Simulation summary

Task: estimate the r2SCAN meta-GGA result for Rb2LiRhBr6 in P-3m1.
Answer: cell volume 303.3 Å³ and number of atoms in the cell 10

Task: estimate the r2SCAN meta-GGA result for monoclinic PdIr4La8 in C2/m.
Answer: unit cell volume (Z = 2) 818.0 Å³ and volume per atom 31.46 Å³

Q: What does rVV10 give for hexagonal GaB2 in P6/mmm?
A: The unit-cell volume (Z = 1) is 29.38 Å³.

Q: What does MACE-MPA-0 (machine-learned potential) give for FeCo4In5 in P4/mmm?
A: The volume of the unit cell is 155.2 Å³ and the number of formula units Z is 1.

Task: estimate the DFT (PBE) result for tetragonal Sc2O2Te in I4/mmm.
Answer: cell volume 164.4 Å³ and number of atoms in the cell 10

Q: What does r2SCAN meta-GGA give for tetragonal ScCuOTe in P4/nmm?
A: The unit cell volume is 135.0 Å³, the number of formula units Z is 2 and the volume per atom is 16.88 Å³.

Task: estimate the optB86b-vdW result for Pt5Al in P-62m.
Answer: unit cell volume 90.99 Å³ and number of formula units Z 1

Q: What does MACE-MPA-0+D3(BJ) (machine-learned potential) give for orthorhombic Hf3SiO8 in Pmm2?
A: The volume of the unit cell is 128.6 Å³ and the number of formula units Z is 1.

Task: estimate the r2SCAN meta-GGA result for monoclinic AgYS2 in P2/m.
Answer: unit cell volume (Z = 2) 186.9 Å³

Q: What does DFT (PBE) give for hexagonal Hf3Mg2O8 in P63mc?
A: The unit-cell volume is 328.2 Å³, the number of atoms in the cell is 26 and the volume per atom is 12.62 Å³.

Q: What does r2SCAN+rVV10 give for monoclinic Mn2GeBr6 in C2/m?
A: The volume of the conventional unit cell is 495.5 Å³ and the number of formula units Z is 2.

Q: What does r2SCAN+U give for orthorhombic CoF3 in C222?
A: The unit cell volume is 440.6 Å³ and the number of atoms in the cell is 32.

Q: What does r2SCAN+rVV10 give for trigonal BiAgTe2 in P3m1?
A: The cell volume V is 506.6 Å³ and the number of formula units Z is 4.

Q: What does PET-OMat-S (machine-learned potential) give for orthorhombic Ag6Ti2ZrHf3 in Cmm2?
A: The unit-cell volume (24 atoms) is 455.1 Å³.

Task: estimate the r2SCAN+D4 result for triclinic GaAlZn2Ag2Te6 in P1.
Answer: volume of the unit cell 355.5 Å³, number of formula units Z 1 and volume per atom 29.63 Å³

Q: What does PET-OMAD-S (machine-learned potential) give for tetragonal B2NP in I-42d?
A: The unit-cell volume (Z = 4) is 136.4 Å³ and the volume per atom is 8.526 Å³.

Task: estimate the PET-OMat-S (machine-learned potential) result for orthorhombic Ta3Ti in Cmcm.
Answer: unit cell volume (16 atoms) 287.6 Å³

Q: What does DFT (PBEsol) give for trigonal Al2InP3 in P3m1?
A: The volume of the conventional unit cell is 264.2 Å³ and the number of formula units Z is 2.

Task: estimate the DFT (PBEsol) result for orthorhombic Ni3VP3 in Pbam.
Answer: unit-cell volume 338.8 Å³, number of atoms in the cell 28 and volume per atom 12.10 Å³

Q: What does r2SCAN meta-GGA give for monoclinic Bi2Ca2SbPO8 in Cm?
A: The conventional cell volume is 480.8 Å³ and the number of formula units Z is 2.

Q: What does r2SCAN+rVV10 give for monoclinic Y2AtCl2 in C2/m?
A: The volume of the conventional unit cell (Z = 4) is 582.6 Å³.

Task: estimate the DFT (PBEsol) result for tetragonal Co2IrTi in P4/mmm.
Answer: unit cell volume 48.22 Å³ and number of formula units Z 1

Task: estimate the HSE06 hybrid DFT result for tetragonal Sc3SiN in P4/mbm.
Answer: unit cell volume 162.1 Å³, number of atoms in the cell 10 and volume per atom 16.21 Å³

Task: estimate the DFT (PBEsol) result for hexagonal Al3Pd2RhHf3 in P-62m.
Answer: unit cell volume 152.4 Å³ and number of formula units Z 1

Q: What does rigid-ion Morse (force field) give for orthorhombic Zr3SiO8 in Immm?
A: The unit cell volume is 281.7 Å³ and the number of atoms in the cell is 24.

Task: estimate the DFT (PBEsol) result for orthorhombic AlZn2NaSe4 in Ama2.
Answer: cell volume 779.3 Å³ and number of atoms in the cell 32

Task: estimate the PET-OMat-S (machine-learned potential) result for YScO3 in Pnma.
Answer: volume of the conventional unit cell (Z = 4) 250.3 Å³

Task: estimate the rev-vdW-DF2 result for hexagonal Hf4SbTe3 in P-6m2.
Answer: cell volume 187.2 Å³ and number of formula units Z 1

Task: estimate the PET-OMAD-S (machine-learned potential) result for monoclinic GaAlInN3 in Cm.
Answer: conventional cell volume 295.5 Å³, number of formula units Z 4 and volume per atom 12.31 Å³

Task: estimate the DFT (PBE) result for monoclinic PdPt2IrSi4 in Pm.
Answer: unit-cell volume 120.3 Å³ and number of formula units Z 1

Task: estimate the HISS result for Au2Cu2TiS4 in I-42m.
Answer: volume of the conventional unit cell 353.8 Å³ and number of atoms in the cell 18

Task: estimate the optB86b-vdW result for monoclinic Sr2BaAs2S6 in Cc.
Answer: unit-cell volume 1128 Å³ and number of atoms in the cell 44